Calculated properties

- Zr3Cu2Zn4 (space group Cccm): r²SCAN Zr-4d N(EF) per eV per Zr atom 1.34, Cu-3d N(EF) per eV per Cu atom 0.16, Zn-3d N(EF) per eV per Zn atom 0.020
- ScHfPd2 (space group P4/mmm): r²SCAN Sc-3d N(EF) per eV per Sc atom 0.80, Hf-5d N(EF) per eV per Hf atom 1.19, Pd-4d N(EF) per eV per Pd atom 0.25
- Ta6W5Fe (space group Immm): r²SCAN Ta-5d N(EF) per eV per Ta atom 0.33, W-5d N(EF) per eV per W atom 0.51, Fe-3d N(EF) per eV per Fe atom 0.65
- ScCoGa2 (space group Pnma): r²SCAN Sc-3d N(EF) per eV per Sc atom 0.77, Co-3d N(EF) per eV per Co atom 0.88, Ga-4s N(EF) per eV per Ga atom 0.030, Ga-4p N(EF) per eV per Ga atom 0.28
- BaIr5Si3 (space group Cmcm): r²SCAN Ba-5d N(EF) per eV per Ba atom 0.36, Ir-5d N(EF) per eV per Ir atom 0.69, Si-3p N(EF) per eV per Si atom 0.27
- Mg4Ag15Al (space group P4/mmm): r²SCAN Ag-4d N(EF) per eV per Ag atom 0.042, Al-3p N(EF) per eV per Al atom 0.60
- MoFeGaC (space group P-3m1): r²SCAN Mo-4d N(EF) per eV per Mo atom 0.70, Fe-3d N(EF) per eV per Fe atom 0.78, Ga-4s N(EF) per eV per Ga atom 0.031, Ga-4p N(EF) per eV per Ga atom 0.10, C-2p N(EF) per eV per C atom 0.080
- SrAuGa3 (space group Cmcm): r²SCAN Sr-4d N(EF) per eV per Sr atom 0.31, Au-5d N(EF) per eV per Au atom 0.090, Ga-4s N(EF) per eV per Ga atom 0.064, Ga-4p N(EF) per eV per Ga atom 0.30
- RhSb (space group P6_3/mmc): r²SCAN Rh-4d N(EF) per eV per Rh atom 0.45, Sb-5s N(EF) per eV per Sb atom 0.045, Sb-5p N(EF) per eV per Sb atom 0.33
- NiPdAu2O4 (space group C2/m): r²SCAN+U Ni-3d N(EF) per eV per Ni atom 0.013, Pd-4d N(EF) per eV per Pd atom 0.17, Au-5d N(EF) per eV per Au atom 0.041, O-2p N(EF) per eV per O atom 0.044
- Hf4Pt3Au (space group Pm): r²SCAN Hf-5d N(EF) per eV per Hf atom 0.61, Pt-5d N(EF) per eV per Pt atom 0.11, Au-5d N(EF) per eV per Au atom 0.067
- Mg2Ag8Ga (space group C2/m): r²SCAN Ag-4d N(EF) per eV per Ag atom 0.038, Ga-4s N(EF) per eV per Ga atom 0.083, Ga-4p N(EF) per eV per Ga atom 0.60